Formula  Symmetry  Case  Theory  Remark  Result
BaAg2O2  I41/amd, tetragonal  substitutional Cl on the O site, atomic chemical potentials pinned by the products of host decomposition  r2SCAN with HSE06 band edges  further charges may be stable  formation energy at the VBM for charge state -1 5.61 eV
Bi14O16(SeO4)5  C2  Pb on Bi's site, site 4c at 0.24 0 0.82, in equilibrium with the phases into which the crystal would decompose  r2SCAN with HSE06 band edges  further charges may be stable  formation energy at the VBM for charge state -1 2.34 eV
erbium pyrogermanate (Er2Ge2O7)  -  Er on the Ge site, at the chemical potential limit most favorable to the defect  r2SCAN with HSE06 band edges  further charges may be stable  formation energy at the VBM for charge state 0 2.60 eV; formation energy at the VBM for charge state -1 4.76 eV
wurtz-stannite Li2CdSnS4  -  missing Sn atom, at the chemical potential limit most favorable to the defect  r2SCAN with HSE06 band edges  further charges may be stable  formation energy at the VBM for charge state +2 -0.68 eV; formation energy at the VBM for charge state +1 0.77 eV; formation energy at the VBM for charge state 0 2.44 eV; formation energy at the VBM for charge state -1 5.06 eV; formation energy at the VBM for charge state -2 7.33 eV; formation energy at the VBM for charge state -3 10.71 eV
Mg2Cd3TeS4  I-4m2, tetragonal  substitutional N on the Te site, at the chemical potential limit most favorable to the defect  r2SCAN+rVV10 with HSE06 band edges  further charges may be stable  formation energy at the VBM for charge state 0 2.92 eV; formation energy at the VBM for charge state -1 3.22 eV
MgZn2O3  Imm2, orthorhombic  substitutional F on the O site, 2b (0 0.5 0.74), allowed μ_i giving the lowest defect E_form  r2SCAN with HSE06 band edges  -  formation energy at the VBM for charge state +1 -1.90 eV; formation energy at the VBM for charge state 0 1.24 eV
CsHoZnTe3  Cmcm, orthorhombic  substitutional Al on the Zn site, at the chemical potential limit most favorable to the defect  r2SCAN+rVV10 with HSE06 band edges  -  formation energy at the VBM for charge state +1 -0.88 eV; formation energy at the VBM for charge state -1 2.92 eV
CaAu2O4  I41/a, tetragonal  H in an interstitial position, atomic chemical potentials pinned by the products of host decomposition  r2SCAN with HSE06 band edges  -  formation energy at the VBM for charge state +1 -0.29 eV; formation energy at the VBM for charge state 0 2.01 eV
Bi3In5S12  C2/m, monoclinic  S self-interstitial, at the chemical potential limit most favorable to the defect  r2SCAN with HSE06 band edges  further charges may be stable  formation energy at the VBM for charge state +5 -3.28 eV; formation energy at the VBM for charge state +4 -2.73 eV; formation energy at the VBM for charge state +3 -2.02 eV; formation energy at the VBM for charge state +2 -1.40 eV; formation energy at the VBM for charge state +1 0.28 eV; formation energy at the VBM for charge state 0 1.22 eV
BaTiO3  C2221  Ti vacancy, site 8c at 0.02 0.33 0.85, in the growth that favours it most  r2SCAN with HSE06 band edges  further charges may be stable  formation energy at the VBM for charge state +2 2.61 eV; formation energy at the VBM for charge state +1 3.16 eV; formation energy at the VBM for charge state 0 3.98 eV; formation energy at the VBM for charge state -1 5.16 eV; formation energy at the VBM for charge state -2 6.14 eV; formation energy at the VBM for charge state -4 8.28 eV
BaAl2Te4  P4/nbm, tetragonal  substitutional La on the Ba site, at the chemical potential limit most favorable to the defect  r2SCAN+rVV10 with HSE06 band edges  further charges may be stable  formation energy at the VBM for charge state +1 -1.32 eV
Sr(OH)2  Pnma  O vacancy, site 4c at 0.37 0.25 0.87, in the growth that favours it most  r2SCAN with HSE06 band edges  further charges may be stable  formation energy at the VBM for charge state +2 -4.62 eV; formation energy at the VBM for charge state 0 1.54 eV